Computed values

compound, space group, theory, result
hexagonal barium pyrophosphate, -, DFT-r2SCAN, cell volume 541.5 Å³; number of formula units Z 3
orthorhombic vanadium dioxide (VO2), No. 42, rVV10, volume of the conventional unit cell (Z = 4) 128.3 Å³
monoclinic ZrHf2Se6, No. 12, PET-OMat-S+D3(BJ) (machine-learned potential), unit-cell volume 437.5 Å³; number of formula units Z 2
CoMn, P4/mmm, DFT-PBEsol, unit-cell volume (2 atoms) 20.48 Å³
tetragonal Ga2MgTe4, No. 82, r²SCAN+rVV10, unit cell volume 446.7 Å³; number of atoms in the cell 14
rhombohedral RhRbTe2, No. 166, DFT-r2SCAN, volume of the conventional unit cell (hexagonal axes) 354.3 Å³; number of formula units Z 3; volume per atom 29.53 Å³
monoclinic InTl2K3O6, No. 12, DFT-PBEsol, volume of the conventional unit cell (24 atoms) 364.3 Å³; volume per atom 15.18 Å³
monoclinic AlSb3O6, No. 4, r²SCAN+rVV10, conventional cell volume 313.6 Å³; number of atoms in the cell 20; volume per atom 15.68 Å³
Al2SeS, P2/m, PET-OMat-S+D3(BJ) (machine-learned potential), cell volume 184.3 Å³; number of atoms in the cell 8
trigonal Mo3NbSe6Te2, No. 156, r²SCAN+D3(BJ), cell volume (Z = 1) 264.0 Å³
tetragonal AlGa4N5, No. 119, DFT-r2SCAN, cell volume V 223.6 Å³; number of formula units Z 2; volume per atom 11.18 Å³
orthorhombic SnNa2Br4, No. 65, WC, volume of the conventional unit cell 432.9 Å³; number of atoms in the cell 14